{"formula": "RbTl2NbO4", "sg": "Pmn2_1, No. 31", "xc": "r2SCAN+rVV10", "energy above the ground-state hull [meV/atom]": 60, "cohesion energy [eV atom⁻¹]": 4.89, "mass density [g cm⁻³]": 6.19, "E_form (SOC) [eV atom⁻¹]": -1.888}